Computed values

* Al3B5Sb8 [P3m1, No. 156]: r²SCAN+D3(BJ) unit cell volume (Z = 1) 336.4 Å³
* Ta7Ge [I4/mmm]: PBEsol volume of the conventional unit cell 277.4 Å³, number of atoms in the cell 16, volume per atom 17.34 Å³
* Ni2AgAl3 [P3m1]: HSE03 cell volume V (6 atoms) 83.94 Å³
* TlGeTe2 [C2/c]: r²SCAN+rVV10 unit-cell volume (Z = 4) 492.8 Å³
* Ag2PdCl6 [Fm-3m]: r²SCAN+rVV10 unit-cell volume 792.0 Å³, number of atoms in the cell 36
* K2PdO2 (potassium palladium oxide) [Cmc2_1, No. 36]: HSE06 unit cell volume (Z = 4) 332.7 Å³, volume per atom 16.64 Å³
* Hf3O [P6322]: PBEsol volume of the conventional unit cell (8 atoms) 133.2 Å³, volume per atom 16.65 Å³
* Tl2CS3 [C2/c, No. 15]: r²SCAN+rVV10 cell volume 568.3 Å³, number of formula units Z 4
* pyrite PtP2: rSCAN volume of the conventional unit cell (Z = 4) 187.5 Å³, volume per atom 15.63 Å³
* ZrWO5 [I4mm]: PET-OMAD-S (machine-learned potential) volume of the conventional unit cell 272.6 Å³, number of formula units Z 2
* Cs7Pt4AuBr8Cl16 [Cmm2]: HSEsol unit cell volume (Z = 2) 2280 Å³, volume per atom 31.67 Å³
* Sn2GeSi [Pmm2, No. 25]: GFN1-xTB (tight binding) unit cell volume 110.5 Å³, number of formula units Z 1
* NaUO4 (sodium uranium oxide) [R-3m, No. 166]: HSE06 volume of the unit cell (hexagonal axes, Z = 3) 241.0 Å³
* HfSnSi2O8 [I-4m2, No. 119]: PBE cell volume V 264.4 Å³, number of atoms in the cell 24
* Pb2O3 (lead oxide) [P2_1/c, No. 14]: HSE06 unit-cell volume (20 atoms) 310.8 Å³, volume per atom 15.54 Å³
* OsGe (osmium germanide) [P2_13, No. 198]: PBE unit cell volume 121.2 Å³, number of formula units Z 4